{"compound": "MgCl2 on SnSe", "method": "HSE06 with r2SCAN's spin-orbit shift", "computed energy gap of SnSe [eV]": 1.51, "computed energy gap of MgCl2 [eV]": 7.44}
{"compound": "orthorhombic PtSi(101) contact on zircon-type HfSiO4(101)", "method": "r2SCAN+rVV10 with HSE06 band edges", "remark": "this method failed a lab check: a barrier's change between two metals on one substrate", "Φ_Bn [eV]": 4.33, "Φ_Bp [eV]": 2.96}
{"compound": "ordered W0.875Mo0.125Se2", "space_group": "P-6m2, #187", "method": "r2SCAN+rVV10", "highest lattice vibrational frequency [1/cm]": 334, "average phonon frequency ⟨ω⟩ [1/cm]": 192, "equivalent Debye temperature for the first phonon frequency moment [K]": 368, "largest frequency gap in the phonon band structure [1/cm]": 19, "zero-point energy [meV atom⁻¹]": 35.7, "c_v at 298 K [J/(g K)]": 0.209}
{"compound": "BaAl2Si2", "space_group": "I4/mmm", "method": "r²SCAN", "EFG asymmetry parameter η at the Si site": 0.00}